DFT results

Task: estimate the r²SCAN result for AgVTeO5 (space group P2_1/c).
Answer: cell volume (32 atoms) 445.4 Å³ and volume per atom 13.92 Å³